DFT results

ZrNi2Ag3 (P6/mmm) by PBEsol+DMFT => Sommerfeld coefficient γ 9.708 mJ/(mol K²)
Ta4Nb3 (P6/mmm), -2.4% biaxial strain in the (0001) plane by PBEsol+DMFT => Sommerfeld coefficient γ 13.188 mJ/(mol K²)
Rh₂Sc₃, film with its surfaces parallel to the (0001) planes, t ≈ 11 Å, outermost Sc atoms replaced with Hf by PBEsol+DMFT => Sommerfeld coefficient γ 10.050 mJ/(mol K²)
MoGa (I41/amd) by PBEsol+DMFT => Sommerfeld coefficient γ 3.034 mJ/(mol K²)
Ti6In2ON (Fm-3m) by PBEsol+DMFT => Sommerfeld coefficient γ 60.72 mJ/(mol K²)
B2 TiCo (Pm-3m) by PBEsol+DMFT => Sommerfeld coefficient γ 10.732 mJ/(mol K²)
orthorhombic Al₂CoY (Cmcm, No. 63) by PBEsol+DMFT => Sommerfeld coefficient γ 9.212 mJ/(mol K²)
MAB phase AlMo₂B₂ (Cmmm, No. 65) by PBEsol+DMFT => Sommerfeld coefficient γ 5.130 mJ/(mol K²)